First-principles data

When RbK4H5 (space group C2/m) is calculated with DFT-r2SCAN, the effective hole mass along a direction 6° from the a axis is 1.5 m₀, the b-axis hole effective mass is 1.8 m₀ and the hole eff. mass (6° from ab-plane normal) is 2.3 m₀. We ran r²SCAN+U on BaNiF5 (space group Immm) and found that its electron effective mass along b is 2.5 m₀. We ran DFT-r2SCAN on the (113) surface of TaMn2Pt9 (space group P4/mmm) and found that its workfunction is 5.20 eV. When Fe2VSn (space group Fm-3m) is calculated with DFT-r2SCAN (remark: metallic, and in good metals electrons carry most of the heat), the Pugh's ductility index (B/G) is 1.98, the speed of longitudinal sound waves is 5.46 km/s, the transverse sound velocity is 3.00 km/s, the vm is 3.35 km/s, the ΘD is 416 K and the κph,min is 1.1 W/m·K. We ran rVV10 on TiCo2Se3 (space group P21/m) and found that its formation energy is -0.52 eV per atom. When P63/mcm Nb5N6(10-10) grown on P42/nmc ZrO2(001) is calculated with r²SCAN+rVV10 (remark: this method failed a lab check: work of separation), the work of separation is 2.60 J m-2. We ran DFT-PBEsol on Sc4CoRh5Sn4 (space group Pm) and found that its cell volume per atom is 17.5 Å3/atom. When Ca4Te2SeS (space group P2/m) is calculated with r²SCAN+rVV10, the average Ca Bader charge is 1.49 e, the average Te Bader charge is -1.45 e, the average Se Bader charge is -1.51 e and the average S Bader charge is -1.55 e. When NaHfTi2N4 (space group P3m1) is calculated with DFT-r2SCAN, the magnetic moment per atom is 0.00 μB/atom. When Y10Al3Bi3 (space group P-62m) is calculated with DFT-r2SCAN, the compression modulus is 61 GPa. When the (110) surface plane of K3O(NO2) (space group I4cm) (outermost layer O, subsurface K2O2N2, from the bulk band edges) is calculated with DFT-HSE06, the conduction band minimum below the vacuum level is 2.05 eV. We ran r²SCAN+rVV10 on AgCrP2Se6 (space group C2) and found that its compression modulus is 31 GPa. We ran DFT-r2SCAN on Ta2PdPt9 (space group P4/mmm) and found that its spectral reflectance R(λ) at 450 nm is 59 %, its spectral reflectance R(λ) at 550 nm is 63 %, its spectral reflectance R(λ) at 633 nm is 62 % and its spectral reflectance R(λ) at 650 nm is 61 %. We ran r²SCAN+rVV10 on Fr3AuI6 (space group Immm) and found that its gold 5d occupation number per atom is 9.4, its occupied Au 5d band centre relative to the VBM is -4.25 eV, its iodine 5p occupation number per atom is 5.4 and its occupied I 5p band centre relative to the VBM is -1.17 eV. We ran r²SCAN+U on Mg3Mn2Si4O14 (space group C2/c) and found that its conduction-band effective mass is 10.00 m₀. We ran DFT-HSE06 on Mg4Te3S (space group Pmn21) and found that its ion-clamped dielectric constant is 4.73, its optical refractive index is 2.18, its n_max − n_min is 0.034, its sub-bandgap reflectance is 0.137 and its high-frequency polarizability α∞ is 32.1 Å³ per formula unit.